Computed values

## RbKZnSn (#11)
r2SCAN meta-GGA results
effective mass of electrons: 0.86 m0

## RbAuCl₄ (#14)
r2SCAN meta-GGA results
effective mass of electrons: 1.11 m0

## SrLaAgSe₃ (#63)
DFT (PBEsol) results
effective mass of electrons: 1.06 m0

## LuHfNO2 (Imma)
vdW-DF-C09 results
effective mass of electrons: 0.35 m0

## SrNiF₄ (#14)
r2SCAN+U results
effective mass of electrons: 23.00 m0

## CdHgMg2SSe3 (Cm)
DFT (PBEsol) results
effective mass of electrons: 0.10 m0

## C₁₃H₂₀N₂O (#2)
r2SCAN+rVV10 results
effective mass of electrons: 10.00 m0

## Sr₂NaO₂I (#166)
r2SCAN meta-GGA results
effective mass of electrons: 0.56 m0

## C₁₀H₂₂N₄S₂ (#14)
r2SCAN+rVV10 results
effective mass of electrons: 5.60 m0

## Be₂CdHgS₄ (#82)
DFT (PBEsol) results
effective mass of electrons: 0.24 m0

## C₁₆H₁₈S₂ (#2)
r2SCAN+rVV10 results
effective mass of electrons: 1.90 m0

## Sr₄SiP₄ (#218)
r2SCAN+rVV10 results
effective mass of electrons: 1.10 m0

## C₁₄H₁₁N₃S (#5)
r2SCAN+rVV10 results
effective mass of electrons: 5.20 m0

## NH₄BH₄ (#28)
r2SCAN+rVV10 results
effective mass of electrons: 0.56 m0

## Cs₃AcNb₂O₈ (#164)
r2SCAN meta-GGA results
effective mass of electrons: 1.00 m0

## GdRuO₄ (#2)
r2SCAN meta-GGA results
effective mass of electrons: 1.10 m0

## RbGaPH (#156)
r2SCAN meta-GGA results
effective mass of electrons: 0.16 m0

## Ba2Mn2O5 (Pbam)
r2SCAN+U results
effective mass of electrons: 1.50 m0

## C₆H₈N₄O₄ (#9)
r2SCAN+rVV10 results
effective mass of electrons: 9.90 m0

## CsKNa₂Se₂ (#99)
DFT (PBEsol) results
effective mass of electrons: 0.24 m0

## Pb₂NiF₆ (#147)
HSE06 hybrid DFT results
effective mass of electrons: 1.37 m0

## C9H12Cl2NO4P (P-1)
r2SCAN+rVV10 results
effective mass of electrons: 5.40 m0

## Sr2YAsO6 (Fm-3m)
r2SCAN meta-GGA results
effective mass of electrons: 0.52 m0

## C5H17N2NaO11P2 (P-1)
r2SCAN+rVV10 results
effective mass of electrons: 7.30 m0

## Cu₂CdSiSe₄ (#121)
r2SCAN meta-GGA results
effective mass of electrons: 0.11 m0

## SrGaO(BO₃) (#55)
r2SCAN meta-GGA results
effective mass of electrons: 0.51 m0

## In₃Al₂PSb₄ (#5)
SCAN results
effective mass of electrons: 0.05 m0

## Ra₃MnO₅ (#140)
r2SCAN+U results
effective mass of electrons: 38.00 m0

## Cs₂Rb₂HgSb₂ (#166)
r2SCAN+rVV10 results
effective mass of electrons: 0.29 m0

## Li₄Cu₃FeO₈ (#166)
r2SCAN+U results
effective mass of electrons: 1.50 m0

## RbCeTiS₄ (#11)
r2SCAN+rVV10 results
effective mass of electrons: 28.00 m0

## NaLi2PaS4 (P2/m)
r2SCAN meta-GGA results
effective mass of electrons: 8.20 m0